When SrCaFe2O4 in #139 (start: r²SCAN) is calculated with spin-polarised G₀W₀@r²SCAN (with PBE+U's spin-orbit coupling added), the QP gap E_g (G0W0/r2SCAN, with spin-orbit interaction) is 1.07 eV, the CBM exchange splitting Δ_ex (G₀W₀/r²SCAN + SOC) is 0.00 eV and the energy of the lowest unoccupied d level above the conduction band minimum (G0W0 on r2SCAN, with SOC) is 1.07 eV.